First-principles data

formula; symmetry; case; method; result
Ta₂Ni₉Zn; P4/mmm; -; r²SCAN; "partial DOS of Ta 5d states at E_F per eV and Ta atom 0.095; partial DOS of Ni 3d states at E_F per eV and Ni atom 0.063; partial DOS of Zn 3d states at E_F per eV and Zn atom 0.001"
chalcopyrite zinc silicon phosphide; -; vacancy on the zinc sublattice (VZn); r2SCAN with HSE06 band edges; "number of singly occupied orbitals in the -1 charge state 1; number of singly occupied orbitals in the -2 charge state 0.00"